Computed values

Q: What does r²SCAN give for the (0 0 1) surface plane of uranium tungsten silicide (U₂W₃Si₄) in P2₁/c (top layer W, then U and, on the other side, top layer U, then 2 Si)?
A: The mean surface energy is 2.12 J/m² and the mean tensile surface stress averaged over directions is 2.5 N/m.